{"formula": "InGa3N2As2", "sg": "R3m, no. 160", "xc": "HSE12", "calculated energy separation between the highest filled and lowest empty states [eV]": 0.000}
{"formula": "CuRhF6", "sg": "P-31c, no. 163", "xc": "SCAN0", "calculated largest energy gap near the Fermi level [eV]": 2.900, "highest spin magnetic moment among all atomic sites [μ_B]": 1.250}
{"formula": "Bi2InS4Cl", "sg": "C2/m, no. 12", "xc": "r²SCAN+rVV10", "S 3p orbital occupancy per atom": 4.6, "occupied S 3p band center relative to the valence band maximum [eV]": -1.98, "Cl 3p orbital occupancy per atom": 5.6, "occupied Cl 3p band center relative to the valence band maximum [eV]": -1.84}
{"formula": "Ti4SiC2", "sg": "Cmcm", "xc": "r²SCAN", "reflectivity at 450 nm [%]": 49, "reflectivity at 550 nm [%]": 48, "reflectivity at 633 nm [%]": 44, "reflectivity at 650 nm [%]": 44}
{"formula": "ZrPd6Zn", "sg": "P4/mmm, no. 123", "xc": "r²SCAN", "wavelength of the reflectance dip [nm]": 460, "reflectivity at the dip wavelength [%]": 56}
{"formula": "SrMn3Al9", "sg": "C2/m", "xc": "r²SCAN", "mean atomic volume [Å³/atom]": 16.6}
{"formula": "R-3m KBiS2 (10-14) deposited on Amm2 BaTiO3 (010)", "xc": "r²SCAN+rVV10", "interface separation energy [J m⁻²]": 0.563, "d_min (film–substrate) [angstrom]": 2.29, "interface dipole potential [eV]": -0.164}
{"formula": "In2Al3P4Sb", "sg": "R3m, no. 160", "case": "-1% (11-20) biaxial strain", "xc": "r²SCAN", "lowest Γ-point phonon frequency excluding acoustic modes (imaginary reported as negative) [cm⁻¹]": 43.17}